{"compound": "CoSO4", "space_group": "Cmcm", "system": "at 600 K", "method": "r2SCAN+U", "ω at 50% κ_ph accumulation (100 nm grains) [1/cm]": 100, "ω at 90% κ_ph accumulation (100 nm grains) [1/cm]": 293}
{"compound": "Sr2CeO4 (strontium cerium oxide)", "space_group": "Pbam", "system": "300 K", "method": "r2SCAN", "ω at 50% κ_ph accumulation (100 nm grains) [1/cm]": 83, "ω at 90% κ_ph accumulation (100 nm grains) [1/cm]": 199}
{"compound": "Al2BiP (aluminum bismuth phosphide)", "space_group": "I-42d", "system": "300 K", "method": "r2SCAN+rVV10", "ω at 50% κ_ph accumulation (100 nm grains) [1/cm]": 53, "ω at 90% κ_ph accumulation (100 nm grains) [1/cm]": 193}
{"compound": "Ba2FeSbS5", "space_group": "Pnma", "system": "300 K", "method": "r2SCAN+rVV10", "ω at 50% κ_ph accumulation (100 nm grains) [1/cm]": 37, "ω at 90% κ_ph accumulation (100 nm grains) [1/cm]": 79}
{"compound": "spinel CdCr2O4", "space_group": "Fd-3m", "system": "300 K", "method": "r2SCAN+U", "ω at 50% κ_ph accumulation (100 nm grains) [1/cm]": 178, "ω at 90% κ_ph accumulation (100 nm grains) [1/cm]": 310}
{"compound": "Al5O3N3", "space_group": "Pmm2", "system": "300 K", "method": "r2SCAN", "ω at 50% κ_ph accumulation (100 nm grains) [1/cm]": 209, "ω at 90% κ_ph accumulation (100 nm grains) [1/cm]": 406}
{"compound": "Ca2Ta2O7 (calcium tantalum oxide)", "space_group": "C2/m", "system": "600 K", "method": "r2SCAN", "ω at 50% κ_ph accumulation (100 nm grains) [1/cm]": 54, "ω at 90% κ_ph accumulation (100 nm grains) [1/cm]": 309}
{"compound": "CuAuAl2Te4", "space_group": "I-4", "system": "at 300 K", "method": "r2SCAN+rVV10", "ω at 50% κ_ph accumulation (100 nm grains) [1/cm]": 50, "ω at 90% κ_ph accumulation (100 nm grains) [1/cm]": 98}
{"compound": "GaAsO4", "space_group": "C2221", "system": "300 K", "method": "r2SCAN", "ω at 50% κ_ph accumulation (100 nm grains) [1/cm]": 60}
{"compound": "SrMg2(PO4)2", "space_group": "P-3", "system": "300 K", "method": "r2SCAN", "ω at 90% κ_ph accumulation (100 nm grains) [1/cm]": 273}
{"compound": "NdAl3(BO3)4", "space_group": "R32", "system": "300 K", "method": "r2SCAN", "ω at 50% κ_ph accumulation (100 nm grains) [1/cm]": 132, "ω at 90% κ_ph accumulation (100 nm grains) [1/cm]": 301}
{"compound": "KGa(SeO3)2", "space_group": "Pnma", "system": "600 K", "method": "r2SCAN", "ω at 50% κ_ph accumulation (100 nm grains) [1/cm]": 61, "ω at 90% κ_ph accumulation (100 nm grains) [1/cm]": 200}
{"compound": "AuInO2 (gold indium oxide)", "space_group": "R-3m", "system": "600 K", "method": "r2SCAN", "ω at 50% κ_ph accumulation (100 nm grains) [1/cm]": 92, "ω at 90% κ_ph accumulation (100 nm grains) [1/cm]": 206}
{"compound": "wurtz-kesterite Li2ZnGeSe4", "system": "300 K", "method": "r2SCAN", "ω at 50% κ_ph accumulation (100 nm grains) [1/cm]": 41, "ω at 90% κ_ph accumulation (100 nm grains) [1/cm]": 85}
{"compound": "BaMgS2 (barium magnesium sulfide)", "space_group": "Pmmn", "system": "300 K", "method": "r2SCAN+rVV10", "ω at 50% κ_ph accumulation (100 nm grains) [1/cm]": 83, "ω at 90% κ_ph accumulation (100 nm grains) [1/cm]": 272}
{"compound": "SrMnPtO6 (strontium manganese platinum oxide)", "space_group": "P312", "system": "600 K", "method": "r2SCAN", "ω at 50% κ_ph accumulation (100 nm grains) [1/cm]": 70, "ω at 90% κ_ph accumulation (100 nm grains) [1/cm]": 214}
{"compound": "BiRhS (bismuth rhodium sulfide)", "space_group": "P213", "system": "300 K", "method": "r2SCAN", "ω at 50% κ_ph accumulation (100 nm grains) [1/cm]": 58, "ω at 90% κ_ph accumulation (100 nm grains) [1/cm]": 93}
{"compound": "Mg2CdZnS4", "space_group": "I-42m", "system": "at 300 K", "method": "r2SCAN", "ω at 50% κ_ph accumulation (100 nm grains) [1/cm]": 65, "ω at 90% κ_ph accumulation (100 nm grains) [1/cm]": 164}
{"compound": "ScTe (scandium telluride)", "space_group": "P63/mmc", "system": "300 K", "method": "r2SCAN", "ω at 50% κ_ph accumulation (100 nm grains) [1/cm]": 67, "ω at 90% κ_ph accumulation (100 nm grains) [1/cm]": 110}
{"compound": "BaTi2O5 (barium titanium oxide)", "space_group": "Pnma", "system": "300 K", "method": "r2SCAN", "ω at 50% κ_ph accumulation (100 nm grains) [1/cm]": 84, "ω at 90% κ_ph accumulation (100 nm grains) [1/cm]": 371}
{"compound": "Nd3UO6Cl3", "space_group": "P63/m", "system": "600 K", "method": "r2SCAN", "ω at 50% κ_ph accumulation (100 nm grains) [1/cm]": 54, "ω at 90% κ_ph accumulation (100 nm grains) [1/cm]": 453}
{"compound": "CaLaNS", "space_group": "R3m", "system": "300 K", "method": "r2SCAN", "ω at 50% κ_ph accumulation (100 nm grains) [1/cm]": 86, "ω at 90% κ_ph accumulation (100 nm grains) [1/cm]": 214}
{"compound": "ZnNi9O10 (zinc nickel oxide)", "space_group": "P-1", "system": "600 K", "method": "r2SCAN+U", "ω at 50% κ_ph accumulation (100 nm grains) [1/cm]": 113, "ω at 90% κ_ph accumulation (100 nm grains) [1/cm]": 281}
{"compound": "kieserite-type CoSeO4·H2O", "system": "300 K", "method": "r2SCAN+U", "ω at 50% κ_ph accumulation (100 nm grains) [1/cm]": 68}